- As4 Be1 Mg1 Si2 [I-42m], temperature: 300, mass of: Be, mass: 28.0: Boltzmann equation in PET-MAD, on a structure that the potential relaxed and DFT didn't, with Be's mass set to 28 share of the lattice thermal conductivity that is tunnelling between modes at 300 K by the Boltzmann equation in a learned potential, with one element's mass changed 0.31 %, share of the heat-carrying phonons' scattering that is by four-phonon collisions at 300 K by the Boltzmann equation in a learned potential, with one element's mass changed 11.0 %, free path beyond which half of the heat is carried at 300 K by the Boltzmann equation in a learned potential, with one element's mass changed 269.5 nm, lattice thermal conductivity along a at 300 K by the Boltzmann equation in a learned potential, with one element's mass changed 41.06 W/(m K), lattice thermal conductivity along b at 300 K by the Boltzmann equation in a learned potential, with one element's mass changed 41.06 W/(m K), lattice thermal conductivity along c at 300 K by the Boltzmann equation in a learned potential, with one element's mass changed 34.26 W/(m K)